When CaNi2O4 (space group Pnma) is calculated with r2SCAN+U, the worst-axis ρ0λ is 115 ×10⁻¹⁶ Ω m² and the charge-current spin polarization Pj is 100 %. We ran r²SCAN on Y₄Mg₃Ir intermetallic (space group P4/mmm, no. 123) and found that its worst-axis ρ0λ is 19.9 ×10⁻¹⁶ Ω m² and its charge-current spin polarization Pj is -4 %. We ran r²SCAN on Sc₂HfFe intermetallic (space group Pnma, no. 62) and found that its magnitude of the Hf quadrupole coupling constant is 1122 MHz, its Hf NQR frequency ν_NQR (highest line) is 234 MHz, its Fe-site Vzz is 3.69 ×10²¹ V/m² and its asymmetry parameter of the electric field gradient at Fe is 0.81. We ran r²SCAN on BaMgAl intermetallic (space group I4/mmm, no. 139) and found that its absorption cross section per particle volume (C_abs/V) for a small sphere immersed in water, 400 to 700 nm is 21 μm²/μm³ and its absorption cross section per particle volume (C_abs/V) for a small sphere immersed in water, 700 to 1350 nm is 6.0 μm²/μm³.